First-principles data

Compound  Space group  Functional  Spectral reflectance R(λ) at 450 nm [%]  Spectral reflectance R(λ) at 550 nm [%]  Spectral reflectance R(λ) at 633 nm [%]  Spectral reflectance R(λ) at 650 nm [%]
monoclinic Ag<sub>3</sub>Au<sub>2</sub>In<sub>2</sub>  No. 12  r2SCAN  77  79  80  80
cubic Ni<sub>8</sub>RhTe<sub>8</sub>  No. 225  r2SCAN  43  58  58  58
orthorhombic YIr  No. 62  r2SCAN  57  56  58  58
orthorhombic Y<sub>5</sub>As<sub>4</sub>S  No. 71  r2SCAN  34  33  31  31
tetragonal Cu<sub>3</sub>RuS<sub>4</sub>  No. 121  r2SCAN  50  62  66  66
Y4Ni3Cu  Pmm2  r2SCAN  53  57  57  57
monoclinic Sb<sub>2</sub>Se  No. 12  r2SCAN+rVV10  76  71  69  68
orthorhombic Ir<sub>11</sub>Zn<sub>6</sub>B<sub>6</sub>  No. 47  r2SCAN  43  48  49  49
SrCaPdAl  R3m  r2SCAN+rVV10  61  61  71  71
trigonal ordered Ta<sub>1.5</sub>Nb<sub>0.5</sub>InC  No. 156  r2SCAN  48  46  45  45
cubic MnRu  No. 221  r2SCAN  58  53  56  55
orthorhombic Y<sub>6</sub>MgZn<sub>2</sub>  No. 71  r2SCAN  52  50  60  61